DFT results

| crystal | symmetry | system | method | remark | result |
|---|---|---|---|---|---|
| orthorhombic Bi2Al4O9(100) with a cubic MgAl2O4(110) overlayer | - | - | r2SCAN+rVV10 with HSE06 band edges | - | valence offset (film less substrate) -1.37 eV; conduction offset (film less substrate) 2.04 eV |
| calcium uranium oxide Ca3UO6 | P21/c, monoclinic | - | r²SCAN | - | strongest infrared line 502 cm-1; strongest infrared line's intensity 1309 km/mol; total infrared intensity 8063 km/mol; highest polar longitudinal frequency 700 cm-1 |
| intermetallic TaW3Mo4 | Pmmm, orthorhombic | - | HSE | without LO-TO splitting | top optical phonon 274 cm-1 |
| niobium vanadium molybdenum selenide Nb2VMoSe6 | P6322, hexagonal | - | HSE | - | calculated band gap 0.95 eV |
| intermetallic Y4RuIn | F-43m, cubic | - | r²SCAN | - | colour CIELAB (L*) 78; colour CIELAB (a*) -3; colour CIELAB (b*) -2; colour CIELAB (C*) 3 |
| Au2SiS3 | P21/c, monoclinic | - | HSE | - | calculated least direct gap 2.97 eV |
| AlYO2S | P4mm, tetragonal | - | r²SCAN | - | rms displacement along one axis at 0 K (Y) 0.034 Å; rms displacement along one axis at 0 K (Al) 0.044 Å; rms displacement along one axis at 0 K (O) 0.051 Å; rms displacement along one axis at 0 K (S) 0.048 Å |
| intermetallic SrMgIn2 | Fm-3m, cubic | - | DFT-LDA | - | lowest optical phonon at the zone centre (negative if imaginary) 77.23 cm⁻¹ |
| intermetallic Pd8Ga | I4/mmm, tetragonal | - | r²SCAN | - | electrons per atom (filled shells, Pd 4d) 9.3; band centre from the Fermi level (filled shells, Pd 4d) -2.60 eV; electrons per atom (filled shells, Ga 4s) 1.1; band centre from the Fermi level (filled shells, Ga 4s) -7.15 eV; electrons per atom (filled shells, Ga 4p) 2.0; band centre from the Fermi level (filled shells, Ga 4p) -3.88 eV |
| PtSe | P42/mmc | - | r²SCAN | - | electron mass (in the ab plane) 0.72 m_e; electron mass (along c) 0.54 m_e |
| GaSiAsSe | R3m, rhombohedral | - | r2SCAN with the gap of HSE06, with independent particles | - | highest principal refractive index at 1310 nm 2.95 |
| Sr2CaO3 | P-3m1 | -0.5% biaxial strain in the (0001) plane | PET-OMat-S (machine-learned potential) | - | volume 16.3 Å³/atom |
| calcium magnesium rhodium carbide CaMgRh2C2 | Fmmm, orthorhombic | on the lattice of CaMgRh2N2 | GGA-PBEsol | - | lowest optical phonon at the zone centre (negative if imaginary) -63.63 cm⁻¹ |
| intermetallic Zr2InZn6 | P6/mmm, hexagonal | - | GGA-PBEsol | - | lowest optical phonon at the zone centre (negative if imaginary) 78.50 cm⁻¹ |
| La0.25Bi0.75VO4 | I41/amd | random alloy | HSE | - | gaps to the conduction edge at other points (zone-boundary point k = (0.5, 0, 0.5)) 4.17 eV; gaps to the conduction edge at other points (Γ) 4.31 eV |
| MnRb2Cl4Br2 | I4/mmm, tetragonal | - | RS-DDH | - | calculated band gap 2.26 eV |